PBEsol+DMFT run on LaFeSi2 (R-3m), (11-20)-oriented surface, thickness t = 3.9 Å finished: linear specific heat coefficient γ = 35.280 mJ/(mol K²)
PBEsol+DMFT run on CoSnGe (F-43m) finished: linear specific heat coefficient γ = 4.086 mJ/(mol K²)
PBEsol+DMFT run on Sc5PdSi4 (P4/mmm) finished: linear specific heat coefficient γ = 27.61 mJ/(mol K²)
PBEsol+DMFT run on Nb2CoAl3 (Cmmm) finished: linear specific heat coefficient γ = 18.654 mJ/(mol K²)
PBEsol+DMFT run on Ba3SrNi2Sb2O12 (P-4m2) finished: linear specific heat coefficient γ = 20.34 mJ/(mol K²)
PBEsol+DMFT run on ε-TiO, biaxial ε∥ = -2.4%, (10-10) plane finished: linear specific heat coefficient γ = 0.552 mJ/(mol K²)
PBEsol+DMFT run on Ti2GaGe (P6_3/mmc) finished: linear specific heat coefficient γ = 6.516 mJ/(mol K²)
PBEsol+DMFT run on Zr3NiGe2Si2 (Pmm2) finished: linear specific heat coefficient γ = 6.680 mJ/(mol K²)
PBEsol+DMFT run on BaRu2Sn (R-3m) finished: linear specific heat coefficient γ = 16.308 mJ/(mol K²)
PBEsol+DMFT run on SrRuAl2 (Cmcm) finished: linear specific heat coefficient γ = 7.716 mJ/(mol K²)
PBEsol+DMFT run on NbRuIr2 (P4/mmm) finished: linear specific heat coefficient γ = 7.100 mJ/(mol K²)
PBEsol+DMFT run on PtCo3 (Pm-3m), -0.8% biaxial strain in the (110) plane finished: linear specific heat coefficient γ = 57.48 mJ/(mol K²)